First-principles data

r²SCAN predicts that V9Nb2 (C2/m, no. 12) has a mean V-site bond distance (CN = 8) of 2.637 Å.